Simulation summary

Ag2CuAsO4 [P1, triclinic] by r2SCAN+SOC → spin-orbit-induced spin splitting in the valence band 37 meV, conduction band spin-splitting energy 0.00 meV, spin-splitting strength α in the conduction band 0.12 eV Å
RbLiMoO4 [Cc] by r2SCAN+SOC → spin-orbit-induced spin splitting in the valence band 0.00 meV, conduction band spin-splitting energy 22 meV